First-principles data

- ZnAl2GeN4 (space group I-42m, no. 121): r²SCAN square root of the 1D mean-square displacement of Ge at 0 K 3.2 pm, square root of the 1D mean-square displacement of Ge at 300 K 5.2 pm
- AlSiP (space group R3m, no. 160): r²SCAN square root of the 1D mean-square displacement of Al at 0 K 5.1 pm, square root of the 1D mean-square displacement of Al at 300 K 8.4 pm, square root of the 1D mean-square displacement of Si at 0 K 4.9 pm, square root of the 1D mean-square displacement of Si at 300 K 7.9 pm, square root of the 1D mean-square displacement of P at 0 K 4.8 pm, square root of the 1D mean-square displacement of P at 300 K 8.0 pm